First-principles data

crystal  symmetry  theory  cell volume V [Å³]  number of atoms in the cell
Ca-Mg-Ru-Rh compound Ca3Mg8RuRh3  I4/mmm, #139  r2SCAN meta-GGA  1189  60
Ru4GeP  P4mm, #99  optB86b-vdW  85.00  6